compound  space group  system  theory  remark  specific surface energy [J m⁻²]
Mg2HgZnSe4(001) surface  I-42m  -  r2SCAN+rVV10  -  0.67
CuAu6Zn2(100) surface  P42/mnm  -  r²SCAN  -  1.10
yttrium niobate (YNbO4)  P2/c  (010) face, 16.2 Å film  DFT-LDA  doubtful: it includes the strain energy of another functional's geometry  1.83
HfTi5N5(010) surface  C2/m  -  r²SCAN  -  1.63
GdZnSi3(100) surface  Cmmm  -  r2SCAN+rVV10  perhaps lowered by a distortion  0.81
LiV4TlC42S8(0001) surface  P3  -  GGA-PBEsol  -  0.01
ErCrCoSi2(112) surface  P4/nmm  -  r²SCAN  -  1.64
PbSnTe2  P4/mmm  (100) surface, ending in half a plane of PbTe over SnTe  r2SCAN+rVV10  -  0.41
Cu2Al2TeSe3  C2  (11-1) surface  r²SCAN  -  0.42
Ga8O5(BO4)(BO3)3(20-1) surface  Cm  -  r²SCAN  may be polar  0.80
K2BaCd2Te4  C2/m  (010) surface, 6.9 Å film  HISS  doubtful: it includes the strain energy of another functional's geometry  0.45
Sc2Ni3Zn  P63/mmc  (10-10) surface, 4.3 Å film  r²SCAN  -  1.77
cubic perovskite SrNbO3(211) surface  Pm-3m  -  r2SCAN+rVV10  -  1.68
GdAlO3 perovskite  Pnma  (100) surface  r²SCAN  -  1.66
Rb2GeBr6(111) surface  Fm-3m  -  r2SCAN+rVV10  -  0.16
Ti4InBiN2(11-20) surface  P-6m2  4.8 Å film  PET-OMAD-S (machine-learned potential)  -  1.55